Calculated properties

Calculations on monoclinic CsKTl₂I₄ in P2/m with r²SCAN shifted to the HSE06 gap + SOC yield an absorption threshold for vertical transitions at α = 1 μm⁻¹ of 3.44 eV, a computed energy difference ΔE (absorption onset minus band gap) of 0.19 eV, an absorption threshold for vertical transitions at α = 10 μm⁻¹ of 3.90 eV, an α_direct at λ = 589 nm of 0.00 per μm and a limiting efficiency of a 0.5-micrometre-thick solar cell based on the direct absorption spectrum of 1.7 %.